Computed values

| compound | symmetry | method | result |
|---|---|---|---|
| monoclinic Sc₂Rh₂Zn | C2/c | DFT-r2SCAN | 46 component of the elastic stiffness tensor in Voigt notation 15.1 GPa |
| rhombohedral VSb₃(PO₄)₆ | R3 | r2SCAN+U | 11 component of the elastic stiffness tensor in Voigt notation 135 GPa; 12 component of the elastic stiffness tensor in Voigt notation 21.4 GPa; 13 component of the elastic stiffness tensor in Voigt notation 53.3 GPa; 33 component of the elastic stiffness tensor in Voigt notation 117 GPa; 44 component of the elastic stiffness tensor in Voigt notation 56.5 GPa; 14 component of the elastic stiffness tensor in Voigt notation -9.2 GPa |
| orthorhombic Ca₃In₂O₆ | Pmc2₁ | DFT-r2SCAN | 44 component of the elastic stiffness tensor in Voigt notation 61.4 GPa; 55 component of the elastic stiffness tensor in Voigt notation 40.4 GPa; 66 component of the elastic stiffness tensor in Voigt notation 63.5 GPa |
| orthorhombic Ti₄FeRu₃ | Pmmm | DFT-r2SCAN | 11 component of the elastic stiffness tensor in Voigt notation 411 GPa; 12 component of the elastic stiffness tensor in Voigt notation 106 GPa; 13 component of the elastic stiffness tensor in Voigt notation 104 GPa; 22 component of the elastic stiffness tensor in Voigt notation 354 GPa; 23 component of the elastic stiffness tensor in Voigt notation 175 GPa; 33 component of the elastic stiffness tensor in Voigt notation 350 GPa |